DFT results

B₇Ir₁₂Sc₂ in P6̄ | DFT-r2SCAN | energy above hull: 72 meV/atom | cohesive energy: 6.97 eV/atom | states at Fermi level: 0.37 per eV per atom | unenhanced Sommerfeld coefficient: 18.1 mJ/(mol K²) | density: 15.8 g/cm³ | formation energy with spin-orbit coupling: -0.436 eV/atom
Bi₂Pd₁₅Sr₂ in R3̄m | DFT-r2SCAN | energy above hull: 78 meV/atom | cohesive energy: 3.93 eV/atom | states at Fermi level: 0.96 per eV per atom | unenhanced Sommerfeld coefficient: 42.9 mJ/(mol K²) | density: 10.44 g/cm³ | formation energy with spin-orbit coupling: -0.244 eV/atom